First-principles data

Within r2SCAN+U, MnTiTeO6 (P-31c) is found to have a volume of the unit cell of 210.4 Å³, a number of formula units Z of 2 and a volume per atom of 11.69 Å³.
Within GGA-PBEsol, antifluorite Na2Te is found to have a unit cell volume (Z = 4) of 382.3 Å³.
Within HSE, Sc4SnAsTe2 (P2/m) is found to have a cell volume (Z = 1) of 192.9 Å³.
Within DFT-LDA, InAg3Se2 (Pmmm) is found to have a cell volume V of 144.2 Å³, a number of formula units Z of 1 and a volume per atom of 24.03 Å³.
Within PBEsol+D3, ordered AgBr0.75Cl0.25 (Pm-3m) is found to have a conventional cell volume (8 atoms) of 171.8 Å³ and a volume per atom of 21.47 Å³.
Within GGA-PBEsol, Ta3CN2 (Amm2) is found to have a unit cell volume of 137.4 Å³, a number of atoms in the cell of 12 and a volume per atom of 11.45 Å³.
Within MACE-MPA-0 (machine-learned potential), HfTi3Cr2Ir2 (I4mm) is found to have a conventional cell volume of 240.2 Å³ and a number of formula units Z of 2.
Y4Sc3GaO12 (P-1) was studied in r²SCAN, where its cell volume V (20 atoms) equals 239.9 Å³.
Within r²SCAN, TaAl6 (I4/mmm) is found to have a volume of the conventional unit cell of 226.2 Å³, a number of atoms in the cell of 14 and a volume per atom of 16.15 Å³.
W (Im-3m) was studied in rev-vdW-DF2, where its conventional cell volume equals 31.82 Å³ and its number of atoms in the cell equals 2.
Nb5Cu (Cmmm) was studied in SG4, where its unit cell volume equals 199.2 Å³ and its number of atoms in the cell equals 12.
Within r²SCAN, Al (Fm-3m) is found to have a unit cell volume of 63.70 Å³, a number of atoms in the cell of 4 and a volume per atom of 15.93 Å³.